Computed values

C18H28F6O6Zn [P-1] was studied in HSE06, where its calculated band gap equals 4.4 eV.
TlNiSbS3 [P2_1/m] was studied in r2SCAN+rVV10, where its mean electron mass equals 1.20 m_e.
GaBiAl2O6 [R3] (1 + 1 superlattice) was studied in RPA@r2SCAN, where its energy of formation equals -2.4 eV/atom.
LiCo2Rh [P-3m1] was studied in r²SCAN (remark: the magnetic order is undecided), where its largest atomic moment equals 2.04 μB, its magnetisation equals 0.96 T, its size of the spin polarisation at Fermi level equals 54 % and its lead of parallel spins over the best other order equals 1 meV per magnetic atom.
Ba4Pd3Ag [Pmm2] was studied in r²SCAN, where its states at the Fermi level equals 0.42 per eV per atom.
Within r2SCAN shifted to the HSE06 gap, Ba5Y8Zn4O21 [I4/m] is found to have an onset of direct absorption at 1 per μm of 5.45 eV, a calculated onset above band gap of 0.55 eV, an onset of direct absorption at 10 per μm of 5.98 eV, a direct absorption at 589 nm of 0.00 per μm and an efficiency of an ideal solar cell 0.5 μm thick by direct absorption of 0.0 %.
Within r²SCAN, PtInAl [Pnma] is found to have a width of hyperbolic range of 0.00 eV and a mean interband ε2 from 800 to 2500 nm of 47.
AlSi3C3N [R3m] was studied in HSE06, where its net moment equals 0.0 μB/atom.
Ba2CaMgAl2F14 [C2/c] (absolute temperature 600 K) was studied in r²SCAN, where its lattice thermal conductivity equals 1.1 W/(m K), its isotopically pure lattice thermal conductivity equals 1.1 W/(m K), its lattice thermal conductivity in 100 nm grains equals 1.1 W/(m K), its lattice thermal diffusivity equals 0.36 mm²/s, its isochoric heat capacity equals 3.05 MJ/(m³ K) and its heat capacity weighted anharmonic linewidth percent of frequency equals 7.2.
Cs2CaSnCl6 [Fm-3m] was studied in r2SCAN+rVV10, where its energy above hull equals 30 meV/atom, its cohesive energy equals 3.69 eV/atom, its density equals 3.25 g/cm³ and its formation energy with spin-orbit coupling equals -2.174 eV/atom.
Within r2SCAN+rVV10, Ba4P [Fdd2] is found to have a volume of 54 Å³/atom.
Within r2SCAN+DMFT on the frontier bands at 600 K, SrV2O5 [Pmmn] is found to have an instantaneous local moment along one axis by DMFT on the frontier bands of 0.99 μB.
ScNiP [Pnma] was studied in r2SCAN+SOC (remark: The undoped crystal's own electrons and holes change the coefficient by 10 μV/K or more up to 10²⁰ per cm³ at 300 K, up to 10²⁰ at 600 K and up to 10²¹ at 900 K, and the second set's often at heavier doping and lower temperature too. Those values, of which some even have their sign reversed, hang on the overlap, and on giving electrons and holes the same relaxation time. r2SCAN can close a real gap. HSE06 gives these bands no gap), where its undoped Seebeck coefficient (c, 300 K) equals -99 μV/K, its undoped Seebeck coefficient (c, 600 K) equals -92 μV/K and its undoped Seebeck coefficient (c, 900 K) equals -96 μV/K.
Within HSE06, ordered ZnSe0.8S0.2 [P3m1] is found to have a complexity factor of the holes in HSE06 of 0.9, a hole mass in HSE06, in the lightest direction of 0.44 mₑ, a least vertical distance from the holes' band to the next, near its edge, in HSE06 of 0.09 eV, an assured complexity factor of the holes in HSE06 of 0.9 and an assured density-of-states mass of the holes in HSE06 of 0.60 mₑ.
Ni5GeO4(BO3)2 [Pmc2_1] was studied in r2SCAN+U, where its net moment equals 0.1 μB/atom.
Within r²SCAN, Hg2PuF4 [C2/m] is found to have a net moment of 0.0 μB/atom.
LaAlSeS [Pm] was studied in r²SCAN, where its lowest optical phonon at the zone centre (negative if imaginary) equals 121.2 cm⁻¹.
a (211)-oriented Pm2Sn2O7 surface [Fd-3m] was studied in r2SCAN+rVV10 (remark: may be polar), where its surface energy equals 2.2 J/m2.
FeNi2PtN [P4/mmm] was studied in r²SCAN, where its resistivity times mean free path along worst axis equals 14.3 ×10⁻¹⁶ Ω m² and its spin polarisation of current equals 2 %.
Within r2SCAN with HSE06 band edges, interstitial H in Al11O15N [P1] (in the growth that favours it most) (remark: further charges may be stable) is found to have a formation energy with Fermi level at valence band top (charge +1) of -2.02 eV and a formation energy with Fermi level at valence band top (charge -1) of 6.48 eV.
Within r²SCAN, alpha-SrTa2O6 is found to have a Fröhlich coupling α of the electrons of 3.17, a binding of the electrons' large polaron of 245.8 meV, a mass of the electrons' large polaron of 2.669 mₑ, a Fröhlich coupling α of the holes of 7.82, an electronic permittivity behind the polarons of 4.47 and a static permittivity behind the polarons of 46.3.
Within HSE06+SOC, the AlSb0.875As0.125/GaSb interface on a (110) GaSb substrate is found to have an electron barrier from the first layer into the second of -0.406 eV, a hole barrier from the first layer into the second of -0.517 eV, a calculated first layer's gap of 1.517 eV and a calculated second layer's gap of 0.593 eV.
Within r²SCAN, Y5ScAl4 [P4/mmm] is found to have a colour CIELAB (L*) of 80, a colour CIELAB (a*) of 1, a colour CIELAB (b*) of 1 and a colour CIELAB (C*) of 1.
Ir2Cd3H12 [P1] was studied in r²SCAN, where its bulk over shear modulus equals 2.38, its longitudinal sound speed equals 2.82 km/s, its transverse sound speed equals 1.46 km/s, its mean sound speed equals 1.64 km/s, its Debye temperature equals 225 K and its minimum lattice thermal conductivity equals 0.68 W/(m K).